Calculated properties

spinel Y2CdSe4 by r2SCAN -> magnetic moment per atom 0.00 μB/atom
Ag5Lu2O6 (P-31m, No. 162) by r2SCAN -> magnetic moment per atom 0.06 μB/atom
cubic Cu2Se by r2SCAN -> magnetic moment per atom 0.00 μB/atom
Li3Pb2Cl7 (C2/m) by r2SCAN+rVV10 -> magnetic moment per atom 0.00 μB/atom
MgGa2As2S4 (P-3m1) by r2SCAN+rVV10 -> magnetic moment per atom 0.00 μB/atom
BaAg2As4 (I4/mmm, No. 139) by r2SCAN+rVV10 -> magnetic moment per atom 0.00 μB/atom
Ba2NiPdO6 (P-3m1) by r2SCAN+U -> magnetic moment per atom 0.00 μB/atom
NaNbBr2Cl6 (P-1, No. 2) by r2SCAN+rVV10 -> magnetic moment per atom 0.00 μB/atom
CsLi2P (Pmmn, No. 59) by r2SCAN -> magnetic moment per atom 0.00 μB/atom
Cd5Te3Se2 (R3m, No. 160) by r2SCAN+D3 -> magnetic moment per atom 0.00 μB/atom
HfV3N4 (P4/mmm, No. 123), in the HfTi3N4 lattice by PBEsol -> magnetic moment per atom 0.11 μB/atom
NaTl2ScF6 (Fm-3m, No. 225) by r2SCAN -> magnetic moment per atom 0.00 μB/atom
SmIr2P2 (C2, No. 5) by r2SCAN (remark: 4f moments left out) -> magnetic moment per atom 0.00 μB/atom
Ba2PdAu (Amm2, No. 38) by r2SCAN -> magnetic moment per atom 0.00 μB/atom
Li2MnF6 (P42/mnm, No. 136), under biaxial strain of -1.6% in the (001) plane by PBEsol -> magnetic moment per atom 0.33 μB/atom
Bi(CO3)(OH) (P212121, No. 19) by HSE06 -> magnetic moment per atom 0.00 μB/atom